DFT results

We ran r2SCAN on Tm(HCO2)3 [R3m] and found that its volume of the conventional unit cell (hexagonal axes, Z = 3) is 355.3 Å³.

We ran r2SCAN on monoclinic CaSn(CO3)2 [P2_1/c] and found that its cell volume V (Z = 4) is 559.2 Å³ and its volume per atom is 13.98 Å³.